Simulation summary

Mo₁₅W [Pm3̄m] by EAM (force field) -> conventional cell volume 250.5 Å³, number of atoms in the cell 16